First-principles data

crystal & symmetry & system & theory & remark & result \\
\hline
amorphous Si$_{0.8}$Hf$_{0.2}$O$_{2}$/Ge$_{7}$Sn insulator-semiconductor interface & - & - & r2SCAN with hybrid band edges & a learned potential made the glass; this method failed its lab check & electron barrier 4.623 eV; hole barrier 4.314 eV \\
Mn$_{2}$CaCs$_{2}$Te$_{4}$ & C2/m & ε$_{biax}$ = +2.4% in the (010) plane & PBEsol+DMFT & - & largest lasting moment of a d shell in the paramagnet 4.799 μB; largest instantaneous moment of a d shell 4.820 μB \\
Bi$_{2}$MgYbK$_{2}$ & P$\bar{4}$m2 & - & r2SCAN+rVV10 shifted to the HSE06 gap & - & theoretical onset above band gap 0.32 eV; onset of direct absorption at 10 per μm 1.50 eV; direct absorption at 589 nm 16 per μm; efficiency of an ideal solar cell 0.5 μm thick by direct absorption 27.7 % \\
GaCuNi$_{2}$ & P4/mmm & at the lattice parameters of Ni$_{2}$CuSn & LDA & - & magnetic moment 0.0 μB/atom \\
anglesite (lead sulfate) & Pnma & (001) surface plane, terminated by O over O and Pb & r2SCAN & - & outer atoms move out from slab middle (O) -0.10 Å \\
magnesium orthogermanate (Mg$_{2}$GeO$_{4}$) & Pnma & $\mathrm{H_{i}}$ & r2SCAN with HSE06 band edges & - & unpaired electrons (charge +1) 0.00; unpaired electrons (charge 0) 1; unpaired electrons (charge -1) 0.00 \\
La2Ru3RhGe4 & P-4m2 & - & r2SCAN & - & highest phonon energy 36 meV \\
Mg$_{4}$RbSb$_{2}$As & P4/mmm & - & r2SCAN+rVV10 & - & quadrupole coupling size (Mg) 8.36 MHz; highest NQR line (Mg) 2.47 MHz; field gradient Vzz (Sb) 3.75 ×10²¹ V/m²; field gradient's asymmetry (Sb) 0.00; quadrupole coupling size (Sb) 49.3 MHz; highest NQR line (Sb) 14.8 MHz \\